Calculated properties

Task: estimate the PBEsol+DMFT result for SrNiAs2(100) surface in Cmcm, orthorhombic (film 8.7 angstroms in thickness).
Answer: electronic heat capacity coefficient γ 3.700 mJ/(mol K²)

Q: What does PBEsol+DMFT give for GdCoGe3 in Fmm2, orthorhombic?
A: The electronic heat capacity coefficient γ is 4.100 mJ/(mol K²).

Q: What does PBEsol+DMFT give for TiAl3-type TaPd3?
A: The electronic heat capacity coefficient γ is 3.224 mJ/(mol K²).

Q: What does PBEsol+DMFT give for VWC in P31m, trigonal?
A: The electronic heat capacity coefficient γ is 4.803 mJ/(mol K²).

Task: estimate the PBEsol+DMFT result for Mo2Si in I4/mcm, tetragonal.
Answer: electronic heat capacity coefficient γ 5.931 mJ/(mol K²)

Task: estimate the PBEsol+DMFT result for V2ZrTaW4Si4 in Amm2, orthorhombic.
Answer: electronic heat capacity coefficient γ 31.13 mJ/(mol K²)

Q: What does PBEsol+DMFT give for PdAlO2 in P63/mmc?
A: The electronic heat capacity coefficient γ is 1.404 mJ/(mol K²).

Q: What does PBEsol+DMFT give for La2Pd3Ge in R-3m, rhombohedral?
A: The electronic heat capacity coefficient γ is 8.178 mJ/(mol K²).

Task: estimate the PBEsol+DMFT result for Ru2PtAl3 in P4/mmm, tetragonal.
Answer: electronic heat capacity coefficient γ 5.550 mJ/(mol K²)

Q: What does PBEsol+DMFT give for Ta4Mn3Fe in Pmmm, orthorhombic?
A: The electronic heat capacity coefficient γ is 16.928 mJ/(mol K²).

Task: estimate the PBEsol+DMFT result for Co6BPb2 in P-62m, hexagonal.
Answer: electronic heat capacity coefficient γ 129.51 mJ/(mol K²)

Task: estimate the PBEsol+DMFT result for ZrTiTa2Si2 in P4mm, tetragonal.
Answer: electronic heat capacity coefficient γ 8.058 mJ/(mol K²)

Q: What does PBEsol+DMFT give for a (100) film of SrCo2Ga2 (about 10 Å thick, with Al for the outermost Ga)?
A: The electronic heat capacity coefficient γ is 23.440 mJ/(mol K²).

Task: estimate the PBEsol+DMFT result for ScZrTi2P2 in I4mm, tetragonal.
Answer: electronic heat capacity coefficient γ 13.362 mJ/(mol K²)

Task: estimate the PBEsol+DMFT result for Lu3PdNi2 in P4/mmm, tetragonal.
Answer: electronic heat capacity coefficient γ 8.604 mJ/(mol K²)

Task: estimate the PBEsol+DMFT result for RuIrO4(110) surface in I41md, tetragonal (film 4.5 angstroms in thickness).
Answer: electronic heat capacity coefficient γ 12.888 mJ/(mol K²)

Task: estimate the PBEsol+DMFT result for NiAs-type niobium monosulfide (NbS) (pressure: 7.5 GPa).
Answer: electronic heat capacity coefficient γ 3.494 mJ/(mol K²)

Task: estimate the PBEsol+DMFT result for CoPdAs in P4/nmm.
Answer: electronic heat capacity coefficient γ 1.728 mJ/(mol K²)

Task: estimate the PBEsol+DMFT result for CoV in P63/mmc, hexagonal.
Answer: electronic heat capacity coefficient γ 13.082 mJ/(mol K²)

Task: estimate the PBEsol+DMFT result for MoC in Cmcm.
Answer: electronic heat capacity coefficient γ 2.584 mJ/(mol K²)
In experiments on MoC (phase not stated), the Sommerfeld coefficient is 4.4 mJ/(mol K²) (nearly stoichiometric, composition closest to 1:1).

Task: estimate the PBEsol+DMFT result for TaWMo2P4 in Amm2.
Answer: electronic heat capacity coefficient γ 7.480 mJ/(mol K²)

Q: What does PBEsol+DMFT give for BaFe2C2 in I4/mmm, tetragonal?
A: The electronic heat capacity coefficient γ is 8.855 mJ/(mol K²).

Q: What does PBEsol+DMFT give for VW3O8 in Pmmn, orthorhombic?
A: The electronic heat capacity coefficient γ is 17.46 mJ/(mol K²).

Q: What does PBEsol+DMFT give for Sc3CoAg2 in P4/mmm, tetragonal ((001) biaxial strain, ε_∥ = +2.25%, ε_⊥ = 0)?
A: The electronic heat capacity coefficient γ is 15.648 mJ/(mol K²).